Calculations on Cd2SbI (space group No. 122) with DFT-LDA yield a unit-cell volume (Z = 4) of 572.2 Å³ and a volume per atom of 35.76 Å³.
With DFT (PBE), we obtain for GeSiO3 (space group Pm-3m) a unit-cell volume (Z = 1) of 47.05 Å³.
Calculations on YSiF (space group Cmcm) with vdW-DF-cx yield a unit-cell volume of 195.5 Å³ and a number of atoms in the cell of 12.
With rVV10, we obtain for C10H10Br6IN2P (space group No. 12) a unit-cell volume (60 atoms) of 957.2 Å³.
Calculations on HgZn4STe4 (space group No. 82) with PET-OMat-S+D3(BJ) (machine-learned potential) yield a unit-cell volume (20 atoms) of 546.5 Å³.
With HSE06+D3, we obtain for FeNb2S6 (space group Cm) a unit-cell volume of 325.2 Å³ and a number of atoms in the cell of 18.
With DFT (PBEsol), we obtain for CdCu2 (space group No. 141) a unit-cell volume of 169.9 Å³ and a number of atoms in the cell of 12.
With PET-OMAD-S (machine-learned potential), we obtain for Hg3Cd3S5Se (space group No. 156) a unit-cell volume (Z = 1) of 307.0 Å³.
Calculations on Ti6BSi2 (space group No. 189) with DFT (r2SCAN) yield a unit-cell volume (Z = 1) of 131.2 Å³.
With PET-MAD-S 1.6 (machine-learned potential), we obtain for Si (space group P43212) a unit-cell volume (12 atoms) of 220.3 Å³.
Calculations on LiPSe2 (space group No. 12) with MACE-MPA-0 (machine-learned potential) yield a unit-cell volume of 375.2 Å³ and a number of atoms in the cell of 16.
Calculations on NaAuH2S2 (space group No. 6) with DFT (r2SCAN) yield a unit-cell volume (6 atoms) of 104.7 Å³ and a volume per atom of 17.44 Å³.
With DFT (PBEsol), we obtain for Sc2Zr2O7 (space group No. 227) a unit-cell volume of 1048 Å³, a number of atoms in the cell of 88 and a volume per atom of 11.91 Å³.
With DFT (r2SCAN), we obtain for Ti2ZnN (space group No. 63) a unit-cell volume of 202.1 Å³ and a number of formula units Z of 4.
With DFT (r2SCAN), we obtain for CuAg (space group P4/mmm) a unit-cell volume (2 atoms) of 28.80 Å³.
Calculations on BiSb3P4O4 (space group P1) with rVV10 yield a unit-cell volume (12 atoms) of 270.8 Å³.
With DFT (r2SCAN), we obtain for NaIrGe4 (space group No. 140) a unit-cell volume of 487.2 Å³ and a number of atoms in the cell of 24.
With MACE-MPA-0+D3(BJ) (machine-learned potential), we obtain for In4GaAs5 (space group No. 160) a unit-cell volume (hexagonal axes) of 828.6 Å³ and a number of formula units Z of 3.
Calculations on Na3PdMnO4 (space group No. 63) with PBE+U yield a unit-cell volume (Z = 4) of 544.0 Å³.
Calculations on PdPt2PTe (space group P21/m) with DFT (PBEsol) yield a unit-cell volume of 178.0 Å³ and a number of atoms in the cell of 10.
Calculations on RaAc3 (space group No. 221) with DFT (PBEsol) yield a unit-cell volume of 180.6 Å³ and a number of formula units Z of 1.
With DFT (r2SCAN), we obtain for AlIn4NAs3Sb (space group No. 8) a unit-cell volume of 500.7 Å³ and a number of atoms in the cell of 20.
With GFN1-xTB (tight binding), we obtain for Pb6CdHgSe2Te6 (space group No. 44) a unit-cell volume of 917.2 Å³ and a number of formula units Z of 2.
With DFT (PBEsol), we obtain for GdNiAl (space group No. 189) a unit-cell volume of 160.2 Å³ and a number of atoms in the cell of 9.
With PET-OMat-S (machine-learned potential), we obtain for Sr2MgSbAs (space group No. 36) a unit-cell volume of 640.1 Å³, a number of atoms in the cell of 20 and a volume per atom of 32.01 Å³.
With GFN1-xTB (tight binding), we obtain for GaAl5P6 (space group No. 8) a unit-cell volume (24 atoms) of 518.5 Å³.
Calculations on PtSi4 (space group No. 68) with DFT (PBEsol) yield a unit-cell volume of 303.5 Å³, a number of atoms in the cell of 20 and a volume per atom of 15.17 Å³.
With r2SCAN+rVV10, we obtain for Sc(OH)3 (space group No. 148) a unit-cell volume (hexagonal axes, Z = 12) of 719.0 Å³ and a volume per atom of 8.560 Å³.
Calculations on wurtzite CdO with DFT (r2SCAN) yield a unit-cell volume (Z = 2) of 64.96 Å³.
With vdW-DF3-opt1, we obtain for Ge4AsP3 (space group I4mm) a unit-cell volume of 295.3 Å³ and a number of formula units Z of 2.
Calculations on TiNbCN (space group No. 156) with DFT (r2SCAN) yield a unit-cell volume (Z = 1) of 42.89 Å³ and a volume per atom of 10.72 Å³.
With DFT (r2SCAN), we obtain for ZrPd2Zn2 (space group No. 12) a unit-cell volume (Z = 2) of 156.7 Å³ and a volume per atom of 15.67 Å³.